Calculated properties

- indium gallium zinc oxide in P2/m, no. 10, vacancy–Al defect pair (VIn–AlZn), ordered alloy: PBE0 (remark: Al_Zn–v_In(+1) can rearrange into a lower defect; the host may rearrange around Al_Zn–v_In(+1); Al_Zn–v_In can rearrange into a lower defect) (+/−) CTL above the VBM 1.49 eV
- ordered Mg₀.₅Zn₀.₅Se in Pmn2₁, no. 31, H interstitial (Hᵢ): HSE (+/−) CTL above the VBM 1.73 eV, (+/−) CTL below the CBM 1.25 eV
- ordered CuIn₀.₅Al₀.₅Te₂ in I4̄, no. 82, Mg on the Al site (MgAl): HSE (0/−) CTL above the VBM 0.05 eV, (0/−) CTL below the CBM 1.50 eV
- dilithium peroxide in C2/m, no. 12, N on the O site (NO): r2SCAN with HSE06 band edges (+/0) CTL above the VBM 1.28 eV, (+/0) CTL below the CBM 3.62 eV, (0/−) CTL above the VBM 3.66 eV, (0/−) CTL below the CBM 1.25 eV
- B₁₂MgSi₂ in Pnma, no. 62, Al on the Si site (AlSi), Wyckoff 4c, x = 0.08, y = 0.25, z = 0.87: r2SCAN with HSE06 band edges (0/−) CTL above the VBM 1.26 eV, (0/−) CTL below the CBM 1.38 eV
- AgGaS2 in Pna21, N on S's site, site 4a at 0.06 0.61 0.65: HSE (0/−) CTL above the VBM 0.63 eV, (0/−) CTL below the CBM 1.76 eV
- P2TeS6 in R3, S vacancy, site 9b at 0 0.68 0.14: HSE (remark: further charges may be stable; From another starting structure this defect rearranged the whole cell, so a lower form exists, its energies are upper limits, and its levels may be wrong) (2+/0) CTL above the VBM 0.33 eV, (2+/0) CTL below the CBM 1.66 eV, (0/2−) CTL above the VBM 1.04 eV, (0/2−) CTL below the CBM 0.95 eV
- Cu2ScGaO4 in P-3m1, Zr on Sc's site: HSE (+/0) CTL above the VBM 2.46 eV, (+/0) CTL below the CBM 0.06 eV
- Ag₂InO₄Sc in P3̄m1, no. 164, N on the O site (NO), 2d (1/3, 2/3, z) with z = 0.41: DD-RSH-CAM (remark: further charges may be stable) (0/−) CTL above the VBM 1.68 eV, (0/−) CTL below the CBM 1.24 eV
- tungsten sulfide selenide in P3̄m1, no. 164, vacant S site (VS): HSE (0/−) CTL above the VBM 1.25 eV, (0/−) CTL below the CBM 0.14 eV
- Cd₂MgS₃ in Imm2, no. 44, S-on-Cd antisite defect (SCd): r2SCAN with HSE06 band edges (−/2−) CTL above the VBM 2.31 eV, (−/2−) CTL below the CBM 0.46 eV
- CrK₃MnO₈ in R3m, no. 160, O interstitial (Oᵢ): r2SCAN with HSE06 band edges (+/0) CTL above the VBM 0.89 eV, (+/0) CTL below the CBM 1.16 eV
- LuO₆Y₃ in C2, no. 5, N on the O site (NO), Wyckoff 4c, x = 0.14, y = 0.38, z = 0.26: r2SCAN with HSE06 band edges (remark: further charges may be stable) (3+/2+) CTL above the VBM 1.09 eV, (3+/2+) CTL below the CBM 4.50 eV, (2+/0) CTL above the VBM 1.58 eV, (2+/0) CTL below the CBM 4.01 eV, (0/−) CTL above the VBM 2.41 eV, (0/−) CTL below the CBM 3.18 eV
- Ba₂O₇Si₂Zn in C2/c, no. 15, Al on the Si site (AlSi): r2SCAN with HSE06 band edges (remark: further charges may be stable) (0/−) CTL above the VBM 1.60 eV, (0/−) CTL below the CBM 4.32 eV
- BaLa₂S₅Zn in I4/mcm, no. 140, vacant Zn site (VZn): HSE (2+/0) CTL above the VBM 0.62 eV, (2+/0) CTL below the CBM 1.71 eV, (0/2−) CTL above the VBM 0.91 eV, (0/2−) CTL below the CBM 1.42 eV
- 2H-molybdenum(IV) sulfide, Na on the Mo site (NaMo): r2SCAN+rVV10 with HSE06 band edges (remark: further charges may be stable) (0/−) CTL above the VBM 0.23 eV, (0/−) CTL below the CBM 1.24 eV, (−/2−) CTL above the VBM 0.93 eV, (−/2−) CTL below the CBM 0.55 eV, (2−/3−) CTL above the VBM 1.40 eV, (2−/3−) CTL below the CBM 0.07 eV
- CaSnO3 in R-3, La on Ca's site: HSE (+/0) CTL above the VBM 4.74 eV, (+/0) CTL below the CBM 0.05 eV
- rhombohedral perovskite lanthanum aluminum oxide, H interstitial (Hᵢ): r²SCAN (+/−) CTL above the VBM 3.44 eV
- cinnabar-type mercuric selenide in P3₂21, no. 154, La on the Hg site (LaHg): HSE (remark: further charges may be stable) (+/0) CTL above the VBM 1.41 eV, (+/0) CTL below the CBM 0.01 eV
- ordered Zr₀.₅Ti₀.₅O₂ in P2/c, no. 13, Zr-on-Ti antisite defect (ZrTi): HSE (2+/0) CTL above the VBM 0.63 eV, (2+/0) CTL below the CBM 4.11 eV
- TiSnO3 in P21/m, In on Sn's site: HSE (remark: further charges may be stable) (+/−) CTL above the VBM 1.33 eV, (+/−) CTL below the CBM 1.76 eV
- amorphous SiNO (atomic ratio Si:N:O = 36.4:18.2:45.5), N interstitial (Nᵢ), mean across sites: r²SCAN (remark: the same calculation in HSE06 failed its lab check in oxides; a learned potential made the glass) (+/0) CTL above the VBM 0.55 eV, (0/−) CTL above the VBM 2.23 eV, (−/2−) CTL above the VBM 2.79 eV
- ordered Hg₀.₅Cd₀.₅O in C2/m, no. 12, Cl on the O site (ClO): r2SCAN with HSE06 band edges (remark: further charges may be stable; The perfect crystal gains by a distortion that a defect or a carrier set off in another calculation, so it is probably unstable at 0 K, and these numbers are for the undistorted form) (+/0) CTL above the VBM 1.79 eV
- wurtzite-stannite Cu₂GeHgS₄, Cr on the Cu site (CrCu): HSE (+/0) CTL above the VBM 0.92 eV, (+/0) CTL below the CBM 0.27 eV
- MoNb₂O₈ in P1, no. 1, Fe on the Nb site (FeNb), position 1a, x/a = 0.37, y/b = 0.13, z/c = 0.26: HSE (remark: further charges may be stable) (+/−) CTL above the VBM 0.64 eV, (+/−) CTL below the CBM 2.65 eV, (−/2−) CTL above the VBM 1.37 eV, (−/2−) CTL below the CBM 1.92 eV
- Ba₃Hf₂O₇ in I4/mmm, no. 139, K on the Ba site (KBa), crystallographic site 4e, x/a = 0, y/b = 0, z/c = 0.19: r2SCAN with HSE06 band edges (0/−) CTL above the VBM 0.79 eV, (0/−) CTL below the CBM 4.40 eV
- α-aluminium oxide, N–Mg defect pair (NO–MgAl): r²SCAN (remark: Mg_Al–N_O(+4) can rearrange into a lower defect; Mg_Al–N_O(+4) may not be converged) (4+/3+) CTL above the VBM -0.67 eV
- ordered Ba₀.₂₅Sr₀.₇₅F₂ in Pm3̄m, no. 221, Sr-on-Ba antisite defect (SrBa): r2SCAN with HSE06 band edges (remark: Its formation energy is below zero at every Fermi level, so either the crystal takes up this defect in bulk, or a competing phase that would limit it isn't listed) (+/0) CTL above the VBM 1.77 eV, (+/0) CTL below the CBM 6.86 eV
- GaAl4P5 in Imm2, Al vacancy, site 4d at 0 0.4 0: r2SCAN with HSE06 band edges (remark: further charges may be stable) (3+/+) CTL above the VBM 0.81 eV, (3+/+) CTL below the CBM 1.46 eV, (+/−) CTL above the VBM 1.20 eV, (+/−) CTL below the CBM 1.07 eV
- Al₂Ca₃P₄ in C2/c, no. 15, H interstitial (Hᵢ): DD-RSH-CAM (+/−) CTL above the VBM 1.30 eV, (+/−) CTL below the CBM 0.83 eV
- cristobalite-type boron orthophosphate in I4̄, no. 82, vacant O site (VO): r2SCAN with HSE06 band edges (remark: further charges may be stable) (2+/+) CTL above the VBM 2.28 eV, (2+/+) CTL below the CBM 7.24 eV, (+/0) CTL above the VBM 2.83 eV, (+/0) CTL below the CBM 6.69 eV
- SrB2O4 in Pbcn, Cl on O's site, site 8d at 0.09 0.24 0.59: r2SCAN with HSE06 band edges (+/−) CTL above the VBM 4.53 eV, (+/−) CTL below the CBM 2.31 eV